DFT results

1. Al3BN3P (P3m1): PET-OMat-S (machine-learned potential) lowest q = 0 optical phonon frequency ν_opt (minus sign if imaginary) 126.6 1/cm
2. As1 B2 N1 (P-4m2), P = 4 GPa: GFN1-xTB (tight binding) lowest q = 0 optical phonon frequency ν_opt (minus sign if imaginary) 312.7 1/cm
3. KZn4P3 (R-3m): PET-OMat-S (machine-learned potential) lowest q = 0 optical phonon frequency ν_opt (minus sign if imaginary) 44.94 1/cm
4. F6 N1 O2 V1 (Cmmm): optPBE-vdW lowest q = 0 optical phonon frequency ν_opt (minus sign if imaginary) 21.56 1/cm
5. Mo3 Nb2 Ta1 (Cmmm): PBEsol lowest q = 0 optical phonon frequency ν_opt (minus sign if imaginary) 64.70 1/cm, electron-phonon coupling strength λ 0.307, electron MFP at 300 K 13.74 nm
6. Al1 Cu3 (Imm2): r2SCAN lowest q = 0 optical phonon frequency ν_opt (minus sign if imaginary) 96.79 1/cm
7. Ni1 Si3 Ta8 (P422): MACE-MPA-0 (machine-learned potential) lowest q = 0 optical phonon frequency ν_opt (minus sign if imaginary) 84.93 1/cm
8. B1 Mg1 Rh3 (Pm-3m): LDA lowest q = 0 optical phonon frequency ν_opt (minus sign if imaginary) 112.3 1/cm
9. Cd3 Mg1 S1 Se1 Te2 (Pm): r2SCAN lowest q = 0 optical phonon frequency ν_opt (minus sign if imaginary) 30.25 1/cm
10. F6 Pb1 Rb2 Zn1 (Fm-3m): PBEsol lowest q = 0 optical phonon frequency ν_opt (minus sign if imaginary) -59.01 1/cm, orientationally averaged electronic relative permittivity εr,∞ 2.719, orientationally averaged refractive index in the long-wavelength limit 1.649, optical birefringence (extraordinary minus ordinary) 0.000
11. Hf4NiCu (P4/mmm): SevenNet-0 (machine-learned potential) lowest q = 0 optical phonon frequency ν_opt (minus sign if imaginary) 45.77 1/cm
12. C5 Ge1 Si6 (P31m), [1-100], [0001] shear strain component = +1.5%: PBEsol lowest q = 0 optical phonon frequency ν_opt (minus sign if imaginary) 176.3 1/cm